[r²SCAN+rVV10] C6H15BaO13P3 [P-1, #2]: P 3p electron count per atom (filled states) = 1.3, centroid of the occupied P 3p PDOS (E_VBM = 0) = -5.48 eV, O 2p electron count per atom (filled states) = 5.0, centroid of the occupied O 2p PDOS (E_VBM = 0) = -3.06 eV
[r²SCAN+rVV10] C12H8B2I2 [C2/m, #12]: C 2p electron count per atom (filled states) = 3.1, H 1s electron count per atom (filled states) = 0.7, centroid of the occupied H 1s PDOS (E_VBM = 0) = -5.25 eV, B 2p electron count per atom (filled states) = 2.1, I 5p electron count per atom (filled states) = 5.1, centroid of the occupied I 5p PDOS (E_VBM = 0) = -1.12 eV
[DFT-r2SCAN] InCu4Sc [F-43m, #216]: In 5p electron count per atom (filled states) = 3.0, centre of gravity of the occupied In 5p states with respect to the Fermi energy = -3.04 eV
[DFT-r2SCAN] MnV2Te4 [C2/m]: Mn 3d electron count per atom (filled states) = 5.4, centre of gravity of the occupied Mn 3d states with respect to the Fermi energy = -3.90 eV, V 3d electron count per atom (filled states) = 3.8, centre of gravity of the occupied V 3d states with respect to the Fermi energy = -1.76 eV, Te 5s electron count per atom (filled states) = 1.8, centre of gravity of the occupied Te 5s states with respect to the Fermi energy = -11.57 eV
[r²SCAN+rVV10] Ta10SeS3 [P4mm]: Ta 5d electron count per atom (filled states) = 4.0, centre of gravity of the occupied Ta 5d states with respect to the Fermi energy = -2.41 eV, Se 4p electron count per atom (filled states) = 4.3, centre of gravity of the occupied Se 4p states with respect to the Fermi energy = -5.11 eV, S 3p electron count per atom (filled states) = 4.4, centre of gravity of the occupied S 3p states with respect to the Fermi energy = -5.78 eV
[DFT-r2SCAN] Ru4NbTi5 [P4/mmm, #123]: Ti 3d electron count per atom (filled states) = 2.8, centre of gravity of the occupied Ti 3d states with respect to the Fermi energy = -2.39 eV, Nb 4d electron count per atom (filled states) = 4.4, centre of gravity of the occupied Nb 4d states with respect to the Fermi energy = -1.77 eV, Ru 4d electron count per atom (filled states) = 7.4, centre of gravity of the occupied Ru 4d states with respect to the Fermi energy = -2.96 eV
[r²SCAN+U+rVV10] Fr2NiCl5 [P4/mmm]: Ni 3d electron count per atom (filled states) = 8.2, centroid of the occupied Ni 3d PDOS (E_VBM = 0) = -3.22 eV, Cl 3p electron count per atom (filled states) = 5.6, centroid of the occupied Cl 3p PDOS (E_VBM = 0) = -1.34 eV
[DFT-r2SCAN] AmCaBa2O6 [P2_1/c, #14]: O 2p electron count per atom (filled states) = 4.9, centroid of the occupied O 2p PDOS (E_VBM = 0) = -2.23 eV
[DFT-r2SCAN] AuCsC2 [P4/mmm, #123]: Cs 5p electron count per atom (filled states) = 6.0, centroid of the occupied Cs 5p PDOS (E_VBM = 0) = -7.69 eV, Au 5d electron count per atom (filled states) = 9.5, centroid of the occupied Au 5d PDOS (E_VBM = 0) = -2.90 eV, C 2p electron count per atom (filled states) = 3.3, centroid of the occupied C 2p PDOS (E_VBM = 0) = -2.92 eV
[r²SCAN+rVV10] BiMg [C2/m, #12]: Bi 6s electron count per atom (filled states) = 1.9, centre of gravity of the occupied Bi 6s states with respect to the Fermi energy = -11.08 eV, Bi 6p electron count per atom (filled states) = 4.2, centre of gravity of the occupied Bi 6p states with respect to the Fermi energy = -2.65 eV
[DFT-r2SCAN] AlZnPtCo [F-43m, #216]: Co 3d electron count per atom (filled states) = 8.0, centre of gravity of the occupied Co 3d states with respect to the Fermi energy = -1.94 eV, Pt 5d electron count per atom (filled states) = 9.2, centre of gravity of the occupied Pt 5d states with respect to the Fermi energy = -4.19 eV, Zn 3d electron count per atom (filled states) = 10, centre of gravity of the occupied Zn 3d states with respect to the Fermi energy = -7.55 eV
[DFT-r2SCAN] ordered RuSn0.5Ge0.5 [P4/mmm, #123]: Ge 4s electron count per atom (filled states) = 1.3, centre of gravity of the occupied Ge 4s states with respect to the Fermi energy = -9.88 eV, Ge 4p electron count per atom (filled states) = 2.5, centre of gravity of the occupied Ge 4p states with respect to the Fermi energy = -4.83 eV
[DFT-r2SCAN] Sn2Ni9Te [P4/mmm, #123]: Te 5s electron count per atom (filled states) = 1.7, centre of gravity of the occupied Te 5s states with respect to the Fermi energy = -13.69 eV, Te 5p electron count per atom (filled states) = 4.1, centre of gravity of the occupied Te 5p states with respect to the Fermi energy = -6.39 eV
[DFT-r2SCAN] Ru2Tm5 [C2/c, #15]: Tm 5d electron count per atom (filled states) = 1.9, centre of gravity of the occupied Tm 5d states with respect to the Fermi energy = -1.91 eV, Ru 4d electron count per atom (filled states) = 7.6, centre of gravity of the occupied Ru 4d states with respect to the Fermi energy = -2.12 eV
[r²SCAN+rVV10] KYCuSe3 [P21/m]: K 3p electron count per atom (filled states) = 6.0, centre of gravity of the occupied K 3p states with respect to the Fermi energy = -13.22 eV, Y 4d electron count per atom (filled states) = 1.8, Cu 3d electron count per atom (filled states) = 9.6, centre of gravity of the occupied Cu 3d states with respect to the Fermi energy = -2.45 eV, Se 4p electron count per atom (filled states) = 4.8
[r²SCAN+rVV10] C10H10Cl2N2O4 [P2_1/c, #14]: N 2p electron count per atom (filled states) = 3.7, centroid of the occupied N 2p PDOS (E_VBM = 0) = -6.13 eV, Cl 3p electron count per atom (filled states) = 5.1, centroid of the occupied Cl 3p PDOS (E_VBM = 0) = -3.90 eV
[DFT-r2SCAN] Pd5ScSe [P4/mmm, #123]: Sc 3d electron count per atom (filled states) = 1.6, centre of gravity of the occupied Sc 3d states with respect to the Fermi energy = -3.02 eV, Pd 4d electron count per atom (filled states) = 9.3, centre of gravity of the occupied Pd 4d states with respect to the Fermi energy = -3.16 eV, Se 4p electron count per atom (filled states) = 4.3, centre of gravity of the occupied Se 4p states with respect to the Fermi energy = -5.47 eV
[r²SCAN+rVV10] PaK8O6 [R-3, #148]: K 3p electron count per atom (filled states) = 5.9, centre of gravity of the occupied K 3p states with respect to the Fermi energy = -14.07 eV, Pa 6d electron count per atom (filled states) = 1.7, centre of gravity of the occupied Pa 6d states with respect to the Fermi energy = -2.74 eV, Pa 5f electron count per atom (filled states) = 1.5, centre of gravity of the occupied Pa 5f states with respect to the Fermi energy = -1.79 eV
[DFT-r2SCAN] InRhHo [P-62m, #189]: In 5p electron count per atom (filled states) = 2.1, centre of gravity of the occupied In 5p states with respect to the Fermi energy = -2.69 eV
[DFT-r2SCAN] GaTi4Si7 [I-4m2, #119]: Ti 3d electron count per atom (filled states) = 3.2, centre of gravity of the occupied Ti 3d states with respect to the Fermi energy = -2.22 eV, Ga 4s electron count per atom (filled states) = 1.1, centre of gravity of the occupied Ga 4s states with respect to the Fermi energy = -7.01 eV, Ga 4p electron count per atom (filled states) = 2.3, centre of gravity of the occupied Ga 4p states with respect to the Fermi energy = -4.48 eV
[r²SCAN+U] Y2MnO8As [I-4m2, #119]: As 4p electron count per atom (filled states) = 1.2, centroid of the occupied As 4p PDOS (E_VBM = 0) = -5.38 eV, O 2p electron count per atom (filled states) = 4.9, centroid of the occupied O 2p PDOS (E_VBM = 0) = -2.95 eV
[r²SCAN+rVV10] Rb6AuCl4 [Cmcm]: Rb 4p electron count per atom (filled states) = 6.0, centre of gravity of the occupied Rb 4p states with respect to the Fermi energy = -13.37 eV, Au 5d electron count per atom (filled states) = 9.9, centre of gravity of the occupied Au 5d states with respect to the Fermi energy = -4.31 eV, Cl 3p electron count per atom (filled states) = 5.8, centre of gravity of the occupied Cl 3p states with respect to the Fermi energy = -5.46 eV
[DFT-r2SCAN] Al5Mg7Sr [Imm2, #44]: Al 3p electron count per atom (filled states) = 3.0, centre of gravity of the occupied Al 3p states with respect to the Fermi energy = -3.05 eV
[r²SCAN+rVV10] Ba2CN2BrCl [Cm, #8]: Br 4p electron count per atom (filled states) = 5.8, centroid of the occupied Br 4p PDOS (E_VBM = 0) = -2.03 eV, Cl 3p electron count per atom (filled states) = 5.8, centroid of the occupied Cl 3p PDOS (E_VBM = 0) = -2.21 eV
[DFT-r2SCAN] TlFr4F5 [I4, #79]: Tl 6s electron count per atom (filled states) = 1.8, centroid of the occupied Tl 6s PDOS (E_VBM = 0) = -2.47 eV, Tl 6p electron count per atom (filled states) = 0.6, centroid of the occupied Tl 6p PDOS (E_VBM = 0) = -2.35 eV, F 2p electron count per atom (filled states) = 5.8, centroid of the occupied F 2p PDOS (E_VBM = 0) = -1.51 eV
[DFT-r2SCAN] Cu4Y3Ge2Si2 [Immm, #71]: Y 4d electron count per atom (filled states) = 2.2, centre of gravity of the occupied Y 4d states with respect to the Fermi energy = -2.70 eV, Cu 3d electron count per atom (filled states) = 9.7, centre of gravity of the occupied Cu 3d states with respect to the Fermi energy = -3.34 eV, Ge 4s electron count per atom (filled states) = 1.4, centre of gravity of the occupied Ge 4s states with respect to the Fermi energy = -8.94 eV
[r²SCAN+rVV10] C4H7N3O2 [P2_1/c, #14]: C 2p electron count per atom (filled states) = 2.4, centroid of the occupied C 2p PDOS (E_VBM = 0) = -5.59 eV, H 1s electron count per atom (filled states) = 0.5, centroid of the occupied H 1s PDOS (E_VBM = 0) = -6.91 eV, O 2p electron count per atom (filled states) = 4.9, centroid of the occupied O 2p PDOS (E_VBM = 0) = -3.44 eV
[r²SCAN+rVV10] In2Mg3S6 [R3, #146]: In 5s electron count per atom (filled states) = 0.9, centroid of the occupied In 5s PDOS (E_VBM = 0) = -6.36 eV, In 5p electron count per atom (filled states) = 1.5, S 3p electron count per atom (filled states) = 5.0, centroid of the occupied S 3p PDOS (E_VBM = 0) = -2.08 eV
[DFT-r2SCAN] Zn6As5 [R-3c, #167]: Zn 3d electron count per atom (filled states) = 10, centre of gravity of the occupied Zn 3d states with respect to the Fermi energy = -6.88 eV, As 4s electron count per atom (filled states) = 1.8, centre of gravity of the occupied As 4s states with respect to the Fermi energy = -10.49 eV, As 4p electron count per atom (filled states) = 4.3, centre of gravity of the occupied As 4p states with respect to the Fermi energy = -2.50 eV
[DFT-r2SCAN] Hf2TaAu [P4/mmm]: Hf 5d electron count per atom (filled states) = 3.1, centre of gravity of the occupied Hf 5d states with respect to the Fermi energy = -2.09 eV, Ta 5d electron count per atom (filled states) = 4.1, centre of gravity of the occupied Ta 5d states with respect to the Fermi energy = -1.65 eV, Au 5d electron count per atom (filled states) = 9.5, centre of gravity of the occupied Au 5d states with respect to the Fermi energy = -5.47 eV
[r²SCAN+rVV10] Tl3ICl2 [Immm, #71]: Tl 6s electron count per atom (filled states) = 1.9, centroid of the occupied Tl 6s PDOS (E_VBM = 0) = -4.13 eV, Tl 6p electron count per atom (filled states) = 0.8, I 5p electron count per atom (filled states) = 5.2, centroid of the occupied I 5p PDOS (E_VBM = 0) = -1.83 eV, Cl 3p electron count per atom (filled states) = 5.4
[r²SCAN+rVV10] C15H10CsNO5 [P2_1, #4]: N 2p electron count per atom (filled states) = 3.5, centroid of the occupied N 2p PDOS (E_VBM = 0) = -5.93 eV, H 1s electron count per atom (filled states) = 0.7, centroid of the occupied H 1s PDOS (E_VBM = 0) = -5.66 eV